Compound & Space group & Functional & Result \\
\hline
cubic GePd$_6$Sr$_2$ & Fm$\bar{3}$m & r2SCAN & energy above hull 0.0 meV/atom; cohesive energy 4.20 eV/atom; states at Fermi level 0.35 per eV per atom; unenhanced Sommerfeld coefficient 7.47 mJ/(mol K²); density 8.57 g/cm³ \\
Ca3MgZn8 & R3m & r2SCAN & energy above hull 40 meV/atom; cohesive energy 1.89 eV/atom; states at Fermi level 0.40 per eV per atom; unenhanced Sommerfeld coefficient 11.3 mJ/(mol K²); density 4.93 g/cm³ \\
Ca3Zn2P4 & C2/m & r2SCAN & energy above hull 27 meV/atom; cohesive energy 3.54 eV/atom; states at Fermi level 0.06 per eV per atom; unenhanced Sommerfeld coefficient 1.35 mJ/(mol K²); density 3.41 g/cm³ \\
orthorhombic Al$_4$Ba$_3$Pt$_4$ & Cmcm & r2SCAN & energy above hull 16 meV/atom; cohesive energy 4.88 eV/atom; states at Fermi level 0.49 per eV per atom; unenhanced Sommerfeld coefficient 12.5 mJ/(mol K²); density 8.21 g/cm³; formation energy with spin-orbit coupling -0.929 eV/atom \\
Ba6As2PS & P21/c & r2SCAN+rVV10 & energy above hull 90 meV/atom; cohesive energy 4.03 eV/atom; states at Fermi level 0.33 per eV per atom; unenhanced Sommerfeld coefficient 7.7 mJ/(mol K²); density 4.48 g/cm³ \\
Ca6PtAg3 & P21/m & r2SCAN & energy above hull 83 meV/atom; cohesive energy 3.04 eV/atom; states at Fermi level 0.56 per eV per atom; unenhanced Sommerfeld coefficient 13.2 mJ/(mol K²); density 4.30 g/cm³; formation energy with spin-orbit coupling -0.354 eV/atom \\
monoclinic Ca$_2$Ga$_3$Rh$_2$Sn & Cm & r2SCAN & energy above hull 41 meV/atom; cohesive energy 4.04 eV/atom; states at Fermi level 0.46 per eV per atom; unenhanced Sommerfeld coefficient 8.72 mJ/(mol K²); density 6.44 g/cm³; formation energy with spin-orbit coupling -0.687 eV/atom \\
La3Pt4Zn4 & Immm & r2SCAN & energy above hull 0.0 meV/atom; cohesive energy 4.64 eV/atom; states at Fermi level 0.49 per eV per atom; unenhanced Sommerfeld coefficient 12.6 mJ/(mol K²); density 10.79 g/cm³; formation energy with spin-orbit coupling -0.937 eV/atom \\
orthorhombic Ge$_4$HfZr & Amm2 & r2SCAN & energy above hull 0.0 meV/atom; cohesive energy 5.15 eV/atom; states at Fermi level 0.27 per eV per atom; unenhanced Sommerfeld coefficient 3.78 mJ/(mol K²); density 8.60 g/cm³; formation energy with spin-orbit coupling -0.553 eV/atom \\
orthorhombic Ag$_2$Au$_7$Cu$_2$ & Imm2 & r2SCAN & energy above hull 84 meV/atom; cohesive energy 3.38 eV/atom; states at Fermi level 0.26 per eV per atom; unenhanced Sommerfeld coefficient 6.8 mJ/(mol K²); density 15.33 g/cm³; formation energy with spin-orbit coupling 0.026 eV/atom \\
rhombohedral Al$_2$Au$_5$Zn$_5$ & R$\bar{3}$m & r2SCAN & energy above hull 84 meV/atom; cohesive energy 2.85 eV/atom; states at Fermi level 0.23 per eV per atom; unenhanced Sommerfeld coefficient 6.5 mJ/(mol K²); density 11.48 g/cm³; formation energy with spin-orbit coupling -0.231 eV/atom \\
monoclinic AuBa$_2$Bi$_2$ & C2/m & r2SCAN+rVV10 & energy above hull 60 meV/atom; cohesive energy 3.60 eV/atom; states at Fermi level 0.07 per eV per atom; unenhanced Sommerfeld coefficient 0.85 mJ/(mol K²); density 8.21 g/cm³; formation energy with spin-orbit coupling -0.923 eV/atom \\
orthorhombic Ga$_6$RhRu$_5$ & Immm & r2SCAN & energy above hull 3 meV/atom; cohesive energy 4.91 eV/atom; states at Fermi level 0.76 per eV per atom; unenhanced Sommerfeld coefficient 21.4 mJ/(mol K²); density 10.54 g/cm³ \\
rhombohedral Ge$_3$La & R$\bar{3}$m & r2SCAN & energy above hull 101 meV/atom; cohesive energy 4.36 eV/atom; states at Fermi level 0.43 per eV per atom; unenhanced Sommerfeld coefficient 4.04 mJ/(mol K²); density 6.74 g/cm³ \\
trigonal Cu$_2$NaTe$_2$ & P$\bar{3}$m1 & r2SCAN & energy above hull 10 meV/atom; cohesive energy 3.09 eV/atom; states at Fermi level 0.57 per eV per atom; unenhanced Sommerfeld coefficient 6.75 mJ/(mol K²); density 5.72 g/cm³; formation energy with spin-orbit coupling -0.402 eV/atom \\
HfCu4Al & F-43m & r2SCAN & energy above hull 73 meV/atom; cohesive energy 4.45 eV/atom; states at Fermi level 0.43 per eV per atom; unenhanced Sommerfeld coefficient 6.12 mJ/(mol K²); density 9.37 g/cm³; formation energy with spin-orbit coupling -0.197 eV/atom \\